Calculated properties

[r2SCAN + spin-orbit coupling] monoclinic CuInSSe (Cc) (remark: The undoped crystal's own electrons and holes change the coefficient by 10 μV/K or more up to 10¹⁸ per cm³ at 300 K, up to 10¹⁹ at 600 K and up to 10²⁰ at 900 K, and the second set's often at heavier doping and lower temperature too. Those values, of which some even have their sign reversed, hang on the gap, and on giving electrons and holes the same relaxation time. r2SCAN usually makes a gap too narrow. HSE06 gives these bands a gap of 1.00 eV): intrinsic σ/τ at 300 K = 0.016 ×10¹⁸ per Ω m s, intrinsic σ/τ at 600 K = 0.42 ×10¹⁸ per Ω m s, intrinsic σ/τ at 900 K = 1.5 ×10¹⁸ per Ω m s
[HSE06 + spin-orbit coupling] AuIrSe2 (R-3m): ratio of a-axis electrical conductivity to relaxation time at 900 K without doping = 0.0031 ×10¹⁸ per Ω m s, intrinsic electrical conductivity in the c direction divided by the relaxation time at 900 K = 0.0050 ×10¹⁸ per Ω m s
[HSE06 + spin-orbit coupling] rhombohedral CaN₂Zr (R3̄m): intrinsic σ/τ at 900 K = 0.0018 ×10¹⁸ per Ω m s
[HSE06 + spin-orbit coupling] monoclinic Sb₂Te₃ (C2/m): intrinsic σ/τ at 300 K = 0.0012 ×10¹⁸ per Ω m s, intrinsic σ/τ at 600 K = 0.15 ×10¹⁸ per Ω m s, intrinsic σ/τ at 900 K = 0.99 ×10¹⁸ per Ω m s
[HSE06 + spin-orbit coupling] BaCaAs2 (P-62m): intrinsic σ/τ at 300 K = 0.00028 ×10¹⁸ per Ω m s, intrinsic σ/τ at 600 K = 0.080 ×10¹⁸ per Ω m s, intrinsic σ/τ at 900 K = 0.70 ×10¹⁸ per Ω m s
[r2SCAN + spin-orbit coupling] Ag2HgSnS4 (I-42m) (remark: The undoped crystal's own electrons and holes change the coefficient by 10 μV/K or more up to 10¹⁹ per cm³ at 600 K and up to 10²⁰ at 900 K, and the second set's often at heavier doping and lower temperature too. Those values, of which some even have their sign reversed, hang on the gap, and on giving electrons and holes the same relaxation time. r2SCAN usually makes a gap too narrow. HSE06 gives these bands a gap of 0.96 eV): ratio of a-axis electrical conductivity to relaxation time at 300 K without doping = 0.0060 ×10¹⁸ per Ω m s, ratio of a-axis electrical conductivity to relaxation time at 600 K without doping = 0.26 ×10¹⁸ per Ω m s, ratio of a-axis electrical conductivity to relaxation time at 900 K without doping = 1.1 ×10¹⁸ per Ω m s, intrinsic electrical conductivity in the c direction divided by the relaxation time at 300 K = 0.0046 ×10¹⁸ per Ω m s, intrinsic electrical conductivity in the c direction divided by the relaxation time at 600 K = 0.21 ×10¹⁸ per Ω m s, intrinsic electrical conductivity in the c direction divided by the relaxation time at 900 K = 0.94 ×10¹⁸ per Ω m s
[HSE06 + spin-orbit coupling] CaCd2As2 (P-3m1): intrinsic σ/τ at 600 K = 0.00054 ×10¹⁸ per Ω m s, intrinsic σ/τ at 900 K = 0.018 ×10¹⁸ per Ω m s
[r2SCAN + spin-orbit coupling] InSeS (P21/c): intrinsic σ/τ along the most conductive axis at 900 K = 0.00076 ×10¹⁸ per Ω m s, second-largest eigenvalue of the σ/τ tensor at zero doping and 900 K = 0.00067 ×10¹⁸ per Ω m s, lowest principal conductivity over scattering time at 900 K without doping = 0.00022 ×10¹⁸ per Ω m s